DFT results

Compound & Symmetry & Method & Absorption of a small sphere in water (400 to 700 nm) [μm²/μm³] & Absorption of a small sphere in water (700 to 1350 nm) [μm²/μm³] \\
\hline
Pt7Zn12 & Pbam & r2SCAN & 20 & 6.7 \\
BaSc$_4$Zn$_5$ & P4/mmm & r2SCAN & 19 & 7.3 \\
MgHfRhPd & F-43m & r2SCAN & 22 & 6.8 \\
Zr$_6$ZnAl & P4/mmm & r2SCAN & 14 & 3.9 \\
CaYAu4 & Amm2 & r2SCAN & 26 & 5.7 \\
Zr6Si2P & P-62m & r2SCAN & 16 & 3.7 \\
Ag₂HgSnTe₂S₂ & Fmm2 & r²SCAN+rVV10 & 8.9 & 2.8 \\
ScCmO$_4$ & P4/mmm & r2SCAN & 18 & 14 \\
YAu4GaAl2 & R-3m & r2SCAN & 14 & 3.9 \\
Ag$_3$Po$_2$Cl$_2$ & C2/m & r²SCAN+rVV10 & 11 & 12 \\
Ca2PtZn3Ge4 & P-4m2 & r2SCAN & 16 & 5.2 \\
Sc2Rh3Ga2 & C2/m & r2SCAN & 15 & 5.5 \\